Calculated properties

Within SevenNet-0 (machine-learned potential), LiLuRhSb in F-43m, #216 is found to have a polycrystalline longitudinal sound velocity of 3.871 km/s, a S-wave velocity of the polycrystalline material of 1.485 km/s and a Debye temperature (elastic) of 191.9 K.
B3PAsSb in Imm2, #44 was studied in MS0, where its harmonic mean of the directional hole effective masses equals 0.261 m_e.
Sr2ZnSi2O7 in P-421m was studied in r2SCAN, where its ε∞ equals 2.83, its ionic part of the relative permittivity equals 5.33, its n equals 1.68, its birefringence Δn equals 0.010, its sub-gap reflectivity R equals 0.065 and its high-frequency polarizability α∞ equals 15.0 Å³ per formula unit.
Within r²SCAN+rVV10, rhombohedral NiS(11-20) on a hexagonal Ru(10-10) substrate is found to have a work of separation of 3.20 J/m2, a d_min (film–substrate) of 2.23 angstrom and a contact potential difference Φ(NiS) − Φ(Ru) of 0.763 eV.
Bi2O3(010) (bismite type) covered by Ru(0001) was studied in r²SCAN+rVV10 with HSE06 band edges, where its φBn equals 1.18 eV.
V_In in a-In2O3 (mean across sites) was studied in HSE06 (remark: this method missed its lab check; a learned potential made the glass; only 3 of 6 sites gave a value), where its unrelaxed charge transition level from E_VBM, -3 → -2 in the -3 geometry equals 0.51 eV and its energy separation from the vertical -3 → -2 level up to the conduction band edge equals 1.60 eV.
RuRh4In5 in P4/mmm, #123 was studied in r2SCAN, where its number of electrons in occupied 4d states per Ru atom equals 7.6, its mean energy of the filled ruthenium 4d states measured from the Fermi level equals -1.71 eV, its number of electrons in occupied 4d states per Rh atom equals 8.5, its mean energy of the filled rhodium 4d states measured from the Fermi level equals -2.53 eV, its number of electrons in occupied 5s states per In atom equals 0.9 and its mean energy of the filled indium 5s states measured from the Fermi level equals -6.92 eV.
Within PBE0, Cu_i in α-alumina in R-3c, #167 is found to have a metastable (+/0) CTL above the VBM of 8.10 eV.
NaBrF2 in R-3m, #166 was studied in DD-RSH-CAM, where its calculated minimum vertical band gap equals 6.125 eV and its median optical transition energy equals 14.51 eV.
Within r2SCAN, Hf4Zr3SbO16 in P1, #1 is found to have a net spin moment of 0.0 μB per atom.
Within r2SCAN, Cu4Au3Zn2 in P-1, #2 is found to have a 3d-projected local density of states at the Fermi level per eV per copper atom of 0.093, a 5d-projected local density of states at the Fermi level per eV per gold atom of 0.070 and a 3d-projected local density of states at the Fermi level per eV per zinc atom of 0.007.
Within r²SCAN with HSE06 band edges, O_i in Ba2Al2O5 in Imma, #74 (remark: further charges may be stable; The perfect crystal gains by a distortion that a defect or a carrier set off in another calculation, so it is probably unstable at 0 K, and these numbers are for the undistorted form) is found to have a number of unpaired electrons in the -1 charge state of 1 and a number of unpaired electrons in the -2 charge state of 0.00.
Within r2SCAN, SrYPt2 in Pmn21 is found to have a 4d-projected local density of states at the Fermi level per eV per strontium atom of 0.34, a 4d-projected local density of states at the Fermi level per eV per yttrium atom of 0.46 and a 5d-projected local density of states at the Fermi level per eV per platinum atom of 0.094.
Within r2SCAN, CePdF6 in P-31c, #163 is found to have a density-of-states mass of conduction electrons of 46 m_e, a conduction-band effective DOS at room temperature of 7.9e+21 per cm³, an energy distance to the next-lowest conduction band with the same spin orientation of 0.00 eV, a hole effective mass of 13 m_e, a valence-band density-of-states effective mass of 14 m_e and a 300 K effective density of valence-band states NV of 1.3e+21 per cm³.
Within r²SCAN+rVV10, Hg3PCl3 in P-3m1, #164 is found to have a Bader volume averaged over Hg sites of 24.4 Å^3, a Bader volume averaged over P sites of 20.9 Å^3 and a Bader volume averaged over Cl sites of 28.0 Å^3.
Ti2AgAu5 in Cmmm, #65 was studied in PBEsol+DMFT, where its largest persistent d-electron local moment in the paramagnet equals 0.436 Bohr magnetons, its maximum equal-time d-shell moment equals 1.713 Bohr magnetons and its QP mass enhancement equals 1.300.